First-principles data

The Al interstitial in chalcopyrite ZnGeSb2 in I-42d, No. 122 was studied in a hydrogen-like model (on r²SCAN's band mass) (remark: a hydrogen-like estimate), where its donor transition level below the conduction band minimum equals 0.00 eV and its deepest defect level measured from the nearest band edge equals 0.00 eV.